rhombohedral HgCd$_2$Mg$_2$Te$_5$ (R3m), -2.4% biaxial strain parallel to (0001) / HSEsol+SOC / theoretical smallest direct gap: 1.051 eV / energy relative to the unstrained cell: 9.268 meV/atom / mean in-plane stress, positive in tension: -1.874 GPa
YTlSSe (P63mc), (11-20) surface, 4.0 Å film / TM / theoretical smallest direct gap: 2.653 eV
tetragonal SnSrCu$_2$Se$_4$ (I$\bar{4}$2m), at a pressure of 4 GPa / hybrid DFT (HSE06) / theoretical smallest direct gap: 1.126 eV
monoclinic phosphoric acid (Cm) / HSE06+D3 / theoretical smallest direct gap: 8.200 eV
monoclinic CaSiP$_2$O$_8$ (C2/c), uniaxial [001] strain of -3.6%, laterally clamped / AM05 / theoretical smallest direct gap: 6.228 eV
monoclinic Ga$_4$SrO$_7$ (C2/c), uniaxial [010] strain of +1.5% / hybrid DFT (HSE06) / theoretical smallest direct gap: 4.320 eV
stannite SnHgCu$_2$Se$_4$, +1% biaxial strain parallel to (001) / hybrid DFT (HSE06) / theoretical smallest direct gap: 0.257 eV; vs measured: unstrained SnHgCu2Se4 (stannite, I-42m): band gap = 0.17 eV (300 K, direct)
LaAlSe2 (Cm), at 3 GPa / AM05 (remark: doubtful: the gap is so narrow that the bands may be crossed or inverted) / theoretical smallest direct gap: 0.453 eV